- Fe3Al8 in C2/c, no. 15: r2SCAN meta-GGA cell volume V 596.2 Å³, number of atoms in the cell 44
- CaTlO6I in P312, no. 149: r²SCAN+D3(BJ)-ATM cell volume V 125.9 Å³, number of atoms in the cell 9